DFT results

crystal	symmetry	case	theory	binding energy with respect to E$_{F}$ [eV]	core-level ΔE$_{b}$ [eV]	core-level binding energy shift due to initial-state effects [eV]	final-state contribution to the CLS [eV]
TaMoN	P4/nmm	Mo 3d core level, reference: molybdenum, in space group 229	r2SCAN meta-GGA	227.63	-0.27	-0.34	0.07
MoSi2-type Hf$_{2}$Cu	-	XPS Cu 2p signal, reference: copper, in space group 225	r2SCAN meta-GGA	933.23	0.53	0.75	-0.22